DFT results

1. Ti3CN2 in No. 12: DFT (r2SCAN) conventional cell volume (Z = 4) 233.5 Å³
2. ZrCrTa2C4 in C2/m: DFT (r2SCAN) cell volume (16 atoms) 179.7 Å³
3. Pd8B3C in No. 89: vdW-DF2 cell volume V 159.7 Å³, number of formula units Z 1, volume per atom 13.31 Å³
4. CaPbScIn in No. 216: optB88-vdW volume of the unit cell (16 atoms) 427.2 Å³
5. IrPd in No. 187: DFT (r2SCAN) cell volume 29.04 Å³, number of formula units Z 1, volume per atom 14.52 Å³
6. WMoRuCo3 in No. 160: DFT (PBEsol) cell volume (hexagonal axes) 223.1 Å³, number of atoms in the cell 18
7. B2 NiAl: DFT (PBE) unit cell volume (2 atoms) 24.15 Å³
8. Ti2MoWSi8 in No. 21: optB88-vdW cell volume 341.4 Å³, number of formula units Z 2, volume per atom 14.22 Å³
9. Ti3PbO in No. 221: MS-B86bl (remark: doubtful) volume of the unit cell 77.61 Å³, number of formula units Z 1
10. ZnSbCl7 in C2: r2SCAN+rVV10 cell volume V (108 atoms) 2728 Å³
11. β-MgCl2: PBE+D4 unit cell volume 67.04 Å³, number of atoms in the cell 3, volume per atom 22.35 Å³
12. Si: RPBE unit-cell volume (8 atoms) 166.6 Å³
13. CuCd2GaTe4 in I-42m: hybrid DFT (HSE06) conventional cell volume (Z = 2) 502.1 Å³
14. NaMoC3 in No. 221: DFT-LDA unit cell volume (5 atoms) 66.78 Å³
15. CaPb2SnTe2S2 in No. 10: MACE-MPA-0 (machine-learned potential) unit-cell volume (8 atoms) 244.0 Å³
16. PbPO2Br in I4mm: DFT (PBEsol) volume of the conventional unit cell 170.2 Å³, number of atoms in the cell 10
17. rock-salt HgO in Fm-3m: DFT (PBEsol) unit cell volume 112.9 Å³, number of atoms in the cell 8
18. RhLi2Ga in P21/m: DFT (PBEsol) volume of the conventional unit cell (Z = 2) 109.7 Å³
19. HfSe2 in No. 14: DFT (PBEsol) cell volume 268.1 Å³, number of atoms in the cell 12
20. MnFePtNi9 in No. 38: SevenNet-0 (machine-learned potential) unit cell volume (24 atoms) 274.1 Å³
21. CePt5 in P6/mmm: MACE-MPA-0 (machine-learned potential) cell volume 112.5 Å³, number of formula units Z 1
22. LaSc2Ge3 in Cm: DFT (r2SCAN) cell volume V 1841 Å³, number of formula units Z 14
23. Ti2VSi3 in No. 38: PET-OMat-S (machine-learned potential) volume of the unit cell (12 atoms) 168.8 Å³
24. Na2Cu2PoO6 in C2/m: r2SCAN+U cell volume V (22 atoms) 286.2 Å³
25. AgSn2 in No. 140: DFT-LDA conventional cell volume 268.2 Å³, number of atoms in the cell 12
26. Sr3Bi2Se6 in No. 166: MACE-MPA-0+D3(BJ) (machine-learned potential) cell volume V (hexagonal axes, 33 atoms) 968.6 Å³, volume per atom 29.35 Å³
27. U2O5 in No. 194: DFT (r2SCAN) unit cell volume (14 atoms) 167.6 Å³
28. YAgSn3 in Pbcm: DFT (r2SCAN) volume of the unit cell (Z = 4) 490.6 Å³, volume per atom 24.53 Å³
29. Y2Ni3InGe4 in P-4m2: DFT (r2SCAN) volume of the unit cell 171.3 Å³, number of atoms in the cell 10
30. Sr2CuO2(CO3) in No. 87: DFT (r2SCAN) unit cell volume (72 atoms) 913.0 Å³
31. Sr2H2IBr in No. 129: r2SCAN+rVV10 cell volume (12 atoms) 284.5 Å³
32. RbInSe in No. 11: PET-MAD-S 1.6 (machine-learned potential) unit cell volume 202.2 Å³, number of atoms in the cell 6